Calculated properties

1. K3HgNi2F9 [P-3m1, trigonal]: r2SCAN+U shifted to the HSE06 gap threshold energy for direct absorption of 1 per micrometer 4.76 eV, theoretical optical absorption onset relative to E_g 0.24 eV, threshold energy for direct absorption of 10 per micrometer 5.30 eV, coefficient of direct absorption for 589 nm light 0.00 per μm, theoretical maximum power conversion efficiency of a 0.5 μm thick solar cell from direct absorption 0.0 %
2. TaMoVCrC2 [Pm], 2 + 2 superlattice: DFT-HSE06 enthalpy of formation -0.19 eV atom⁻¹
3. LaSF [P4/nmm, tetragonal]: DFT-r2SCAN u_rms of La along c at 298 K 0.080 Å, root-mean-square displacement of lanthanum perpendicular to the c axis at 298 K 0.072 Å, u_rms of S along c at 298 K 0.085 Å, root-mean-square displacement of sulfur perpendicular to the c axis at 298 K 0.083 Å, u_rms of F along c at 298 K 0.092 Å, root-mean-square displacement of fluorine perpendicular to the c axis at 298 K 0.098 Å
4. Ba4GdCo3O12 [Cm, monoclinic]: r2SCAN+U enthalpy of formation -2.24 eV atom⁻¹
5. TaCrIr2 [P4/mmm, tetragonal]: DFT-r2SCAN Ta-site field-gradient asymmetry parameter 0.08, zz component of the Cr electric-field-gradient tensor in its principal axis system -1.06 ×10²¹ V/m²
6. SrAuSi3 [I4mm, tetragonal]: DFT-r2SCAN (remark: In frozen waves, with the same functional and other k-points, the mode nearest to the one at 375 cm⁻¹ lies at 356, so that frequency is doubtful) percentage change in lattice constant a for a volume change of 1% 0.34, percentage change in lattice constant c for a volume change of 1% 0.32
7. Co2ZrSi2 [I4/mmm], Sc substituting for Co, 1 in 10: DFT-r2SCAN substitution energy E_sub 1.96 eV
8. Zn3In2Te6 [R3, rhombohedral]: r2SCAN+rVV10 shifted to the HSE06 gap ordinary index n_o at 589 nm (E ⊥ c) 3.27, c-axis refractive index at 589 nm 3.23
9. CsTlNbBr6 [C2/c, monoclinic]: r2SCAN+rVV10 atomic volume 37.3 A^3/atom
10. In2SnBr2Cl2 [C2/m, monoclinic]: r2SCAN+rVV10 shifted to the HSE06 gap refractive index extrapolated to infinite wavelength 2.37, high-frequency dielectric constant 5.60, real refractive index (589 nm) 2.71, birefringence in the long-wavelength limit 0.243, birefringence Δn at 589 nm 0.390, threshold energy for direct absorption of 1 per micrometer 2.14 eV
11. NbWFe4 [P-3m1]: DFT-r2SCAN relative change in magnetic moment per unit volumetric strain, (dM/M)/(dV/V) 1.04, bulk modulus 199 GPa
12. Ba3Ga2Sb4 [C2/c]: r2SCAN+rVV10 m_e*[010] 0.31 mₑ, electron effective mass along a direction 22° from [101] 0.68 mₑ, electron effective mass along a direction 15° from [10−1] 0.98 mₑ
13. MnB4 [Pnnm, orthorhombic]: the RPA on formation and cohesion (on r2SCAN's orbitals) RPA atomization energy per atom 5.18 eV atom⁻¹
14. Eu2In [Pnma, orthorhombic]: DFT-r2SCAN ω_p 1.33 eV, rms electron group velocity at E_F 1.26 ×10⁵ m/s, ρ_0 × λ 38.0 ×10⁻¹⁶ Ω m², lowest plasma frequency ω_p 1.15 eV, ħω_p (max) 1.48 eV, best-axis ρλ 30.9 ×10⁻¹⁶ Ω m²
15. V2CuAl [I4/mmm]: MS-B86bl theoretical bandgap energy 0.00 eV
16. In0.6875Al0.0625Ga0.25As0.625P0.375/InP on InP(001): HSE06 + SOC barrier height for electrons going from In0.6875Al0.0625Ga0.25As0.625P0.375 to InP 0.161 eV, barrier height for holes going from In0.6875Al0.0625Ga0.25As0.625P0.375 to InP 0.274 eV, theoretical band gap of In0.6875Al0.0625Ga0.25As0.625P0.375 0.949 eV, theoretical band gap of InP 1.384 eV